Simulation summary

orthorhombic AuMgPt [#63] by r2SCAN → perceptual lightness L* 82, a* 0.00, CIELAB b* 7, CIELAB chroma C* 7
B2Al5As4P3 [R3m] by PET-OMat-S (machine-learned potential) → atomic volume 19.7 A^3/atom
rhombohedral Cu₂IrSc₄Zn(101̄0) surface [#166], film thickness 5.3 Å by MACE-MPA-0 (machine-learned potential) → surface energy 1.35 J/m²
rocksalt hafnium nitride [#225], compare: structure by PBEsol against the same structure relaxed again → PBEsol energy above the lower-energy polymorph reported for this attempt 19 meV per atom